Simulation summary

LiNbGa2 (P4/mmm) | DFT (r2SCAN) | total spin moment per formula unit 0.00 μB
SrGa₄O₇ (C2/c) | r2SCAN0 | total spin moment 0.00 μB/formula unit
SrLaCu₂O₄ (Pmma) | hybrid DFT (HSE06) | total spin moment per formula unit 0.00 μB
NiPSe₃ (nickel phosphorus triselenide) (C2/m) | DFT (r2SCAN) (remark: not the ground state) | magnetic moment 2.00 μB per formula unit
ScNbMnFe (P4/nmm) | DFT (PBEsol) | magnetic moment 0.33 μB per formula unit
TiV₄GeB₂ (I4/mcm) | DFT (r2SCAN) | total magnetic moment 0.00 μB/formula unit
MgMnS2 (P-4m2) | DFT-LDA | total spin moment 0.00 μB/formula unit
NbMo₄As₄ (I4/m) | r2SCAN+rVV10 | magnetic moment 0.00 μB per formula unit